Within r2SCAN+DMFT on the frontier bands at 600 K, La2Mo2O7 [I4_1/a] (bands: r2scan, kelvin: 600) is found to have a z component of the instantaneous local moment in frontier-band DMFT of 1.99 μB.